Simulation summary

When Pt4CuAl3 (No. 10) is calculated with hybrid DFT (HSE06), the electronic DOS in a window of about ±0.2 eV centered on the Fermi energy is 0.217 states/eV per atom, the shear modulus (VRH average) is 73.90 GPa, the VRH Young's modulus is 197.4 GPa, the polycrystalline Poisson's ratio ν (Hill average) is 0.336, the longitudinal acoustic velocity (polycrystalline average) is 4.688 km s⁻¹ and the polycrystalline transverse sound velocity is 2.331 km s⁻¹.
When K2Li2SSe (No. 99) is calculated with PET-OMat-S (machine-learned potential), the E_form is -1.23 eV/atom.
When LiNi7 (No. 225) is calculated with DFT-PBEsol, the wavenumber of the lowest-lying optical phonon at the Brillouin zone centre (negative if imaginary) is 143.4 cm-1.
When Ag5Al3 (No. 1) is calculated with DFT (r2SCAN), the product of resistivity and electron mean free path along the least favourable axis is 14.0 ×10⁻¹⁶ Ω m².
We ran PET-OMat-S (machine-learned potential) on NiPtPd4Au2 (No. 139) and found that its shear modulus (VRH average) is 42.95 GPa, its VRH Young's modulus is 118.6 GPa, its elastic modulus C11 is 198.5 GPa, its elastic modulus C12 is 145.1 GPa, its elastic modulus C13 is 151.8 GPa and its elastic modulus C33 is 199.4 GPa.
We ran GFN1-xTB (tight binding) on Ga2Al2As3Sb (No. 5) (under biaxial strain of -1% in the (001) plane) (remark: without LO-TO splitting) and found that its ω_max(Γ) is 348 cm-1.
We ran DFT (r2SCAN) on Mg5Ag5Zn2 (No. 166) and found that its colour parameter L* is 83, its CIELAB a* is 4, its CIELAB yellow-blue coordinate b* is -7 and its chroma in the CIE L*a*b* colour space is 8.
When Ba14Sn3As12 (No. 146) is calculated with r2SCAN+rVV10, the pressure coefficient of the band gap dE_g/dP is 20.4 meV/GPa, the computed dE_g/d ln V is -0.73 eV, the computed aV (lowest direct gap) is -0.48 eV and the bulk modulus under hydrostatic loading is 35.9 GPa.
We ran r2SCAN+rVV10 on P-3m1 ThCu2P2(0001) on P63/mmc MoSe2(0001) and found that its separation work is 0.563 J/m², its shortest film–substrate distance is 2.80 Å and its potential step due to the interface dipole is 0.00173 eV.
We ran PBEsol+DMFT on a neutral oxygen vacancy (site 5 of 5) in iron pyroborate (No. 2) (cell size N_atoms = 36) and found that its long-time d-shell moment in the paramagnet (maximum over sites) is 3.854 μ_B and its largest unscreened (instantaneous) d-shell local moment is 3.875 μ_B.
We ran r2SCAN+rVV10 shifted to the HSE06 gap on Fr3LaBi2O6 (No. 164) and found that its direct absorption onset at α = 1 μm⁻¹ is 4.03 eV, its computed absorption onset relative to the band gap is 0.12 eV, its direct absorption onset at α = 10 μm⁻¹ is 4.06 eV, its direct absorption coefficient at 589 nm is 0.00 per μm and its maximum theoretical PV efficiency for a 0.5-micrometer-thick absorber (direct absorption only) is 0.0 %.
When SrRuSbO6 (No. 149) is calculated with hybrid DFT (HSE06), the computed minimum direct band gap is 2.68 eV.
We ran r2SCAN+rVV10 on hexagonal aluminum nitride (10-10) on top of tetragonal tin dioxide (100) and found that its separation work is 2.79 J/m², its shortest film–substrate distance is 1.82 Å and its potential step due to the interface dipole is -1.98 eV.
We ran DFT (r2SCAN) on Zn2GaCr3Se8 (R-3m) (at 600 K) and found that its frequency at 50% cumulative lattice thermal conductivity is 41 cm-1 and its frequency at 90% cumulative lattice thermal conductivity is 114 cm-1.
We ran DFT (r2SCAN) on SrTmIO6 (P-31c) and found that its energy offset between the first and second valence bands is 0.00 eV.
We ran hybrid DFT (HSE06) on GeSi13 (No. 8) and found that its computed largest Eg near the Fermi energy is 1.057 eV and its computed HOMO-LUMO energy gap ΔEHL is 1.057 eV.
When Hf2Mo2SiO12(100) surface (No. 60) (slab: large) is calculated with the study of adsorption in HSE06 (starting from r2SCAN's structures), the OH adsorption energy (HSE06) is 2.00 eV.
We ran hybrid DFT (HSE06) on RbC4O3N2H4I (No. 14) and found that its computed minimum direct band gap is 3.99 eV.
When Mo10B4AsP (No. 97) (under uniaxial strain of +2% in the [100] direction) is calculated with DFT (r2SCAN), the atomic volume is 12.7 Å³/atom.
When Hf2ZnAl (No. 38) is calculated with DFT (LDA), the computed electronic band gap is 0.00 eV.
We ran r2SCAN+rVV10 on copper(II) hexafluoroantimonate (No. 2) and found that its maximum phonon wavenumber is 722 cm-1, its highest long-wavelength LO phonon frequency ωLO is 722 cm-1, its first moment of the normalized phonon density of states is 308 cm-1, its equivalent Debye temperature for the first phonon frequency moment is 591 K, its width of the widest forbidden frequency range between phonon bands is 47 cm-1 and its zero-point vibrational energy (ZPVE) is 57.3 meV per atom.
We ran PBE0 on C on B's site next to C on B's site in h-BN (P63/mmc) and found that its Eb for C_B• + C_B• ⇌ (C_B–C_B)•• (> 0 is attractive) is -1.48 eV, its Eb for C_B× + C_B• ⇌ (C_B–C_B)• (> 0 is attractive) is 0.08 eV, its Eb for C_B× + C_B× ⇌ (C_B–C_B)× (> 0 is attractive) is -0.11 eV and its Eb for C_B′ + C_B× ⇌ (C_B–C_B)′ (> 0 is attractive) is 0.04 eV.
When BaCa2Pb3S6 (No. 12) is calculated with hybrid DFT (HSE06), the computed electronic band gap is 2.35 eV.
We ran r2SCAN with HSE06 band edges on Cl on O's site in Y2O2(O2) (C2/m) (site 4i at 0.41 0 0.56) and found that its unpaired electron count at charge +1 is 0.00, its unpaired electron count at charge 0 is 1 and its unpaired electron count at charge -1 is 0.00.
We ran DFT (r2SCAN) on La2NiPt3Si4 (No. 115) and found that its Re εr at 633 nm wavelength is 0.36 and its imaginary permittivity ε″ at 633 nm is 12.
When TaPd12Sn3 (No. 123) is calculated with DFT (r2SCAN), the E_form is -0.50 eV/atom.
We ran DFT (LDA) on PtAu (P4/nmm) and found that its atomic volume is 15.8 Å³/atom.
When La0.6Si0.4O1.7 on gallium nitride is calculated with DFT (r2SCAN) (remark: a learned potential made the glass), the insulator density is 4.930 g/cm^3 and the insulator's high-frequency relative permittivity ε∞ is 3.391.
We ran DFT (r2SCAN) on Cu2PdSnS4 (No. 121) and found that its Re εr at 633 nm wavelength is 1.1 and its imaginary permittivity ε″ at 633 nm is 5.4.
We ran PBE0@PBE on NaLiB2C2 (P-6m2) (2 + 2 superlattice) and found that its computed electronic band gap is 2.47 eV.
We ran hybrid DFT (HSE06) on the (101) surface of C12H24Br2FeN24O6 (P-1) (ending in H over HBr (out of HNBr), C, CH, 2 N (out of HN2), 3 N (out of 4 N) and N, from the bulk band edges) and found that its E_vac − E_CBM is 4.06 eV.
We ran r2SCAN with HSE06 band edges on Ho on Sr's site in Sr2O(CN2) (R-3m) (in the growth that favours it most) (remark: further charges may be stable) and found that its defect formation energy at the valence band maximum (q = +1) is -2.38 eV and its defect formation energy at the valence band maximum (q = -1) is 6.89 eV.